* K2HfZr2S6 in C2/m: r²SCAN states at Fermi level with spin-orbit coupling 0.37 per eV per atom, cohesive energy with spin-orbit coupling 5.14 eV/atom
* YMnSi in P4/nmm: r²SCAN absorption of a small sphere in water (400 to 700 nm) 15 μm²/μm³, absorption of a small sphere in water (700 to 1350 nm) 4.4 μm²/μm³
* Ti$_6$MoIn in R$\bar{3}$m: r²SCAN formation energy -0.1 eV per atom
* Sr4Ir in Cmce: r²SCAN+rVV10 magnetisation 0.009 T, spin polarisation at Fermi level 5 %